Calculated properties

Task: estimate the MACE-MPA-0 (machine-learned potential) result for Sc2InGaO6 (R3).
Answer: unit cell volume (hexagonal axes) 353.2 Å³ and number of formula units Z 3

Q: What does r2SCAN give for the lithium scandium indium oxide Li2ScInO4 (I-4m2, #119)?
A: The unit cell volume (16 atoms) is 168.5 Å³.

Q: What does optB88-vdW give for t-lanthanum orthovanadate?
A: The unit cell volume is 371.2 Å³, the number of atoms in the cell is 24 and the volume per atom is 15.47 Å³.

Task: estimate the PBEsol result for NpP (Pm-3m).
Answer: unit cell volume 36.49 Å³ and number of atoms in the cell 2

Q: What does r2SCAN give for the Sc-Ni compound ScNi (Cmcm, #63)?
A: The unit cell volume (Z = 4) is 130.5 Å³ and the volume per atom is 16.31 Å³.

Q: What does PET-OMat-S (machine-learned potential) give for the silver zinc aluminum telluride AgZn2AlTe4 (I-42m, #121)?
A: The unit cell volume (Z = 2) is 488.0 Å³ and the volume per atom is 30.50 Å³.

Q: What does PET-OMat-S (machine-learned potential) give for Sn4S3Te (C2/c, #15)?
A: The unit cell volume is 888.8 Å³, the number of formula units Z is 4 and the volume per atom is 27.77 Å³.

Task: estimate the r2SCAN+rVV10 result for Zn2O(CN2) (P-4m2, #115).
Answer: unit cell volume 962.5 Å³, number of atoms in the cell 78 and volume per atom 12.34 Å³

Q: What does r2SCAN give for PbCd3Si2O9 (P2_1/c, #14)?
A: The unit cell volume is 772.2 Å³, the number of atoms in the cell is 60 and the volume per atom is 12.87 Å³.

Task: estimate the rigid-ion Morse (force field) result for 3R-copper(I) aluminate.
Answer: unit cell volume (hexagonal axes) 118.1 Å³ and number of atoms in the cell 12

Q: What does LDA give for the Ru-Co compound RuCo2 (Amm2, #38)?
A: The unit cell volume (Z = 4) is 131.8 Å³ and the volume per atom is 10.98 Å³.

Q: What does r2SCAN+U+rVV10 give for the beryllium tungsten chloride BeWCl5 (C2/m, #12)?
A: The unit cell volume (Z = 4) is 752.1 Å³.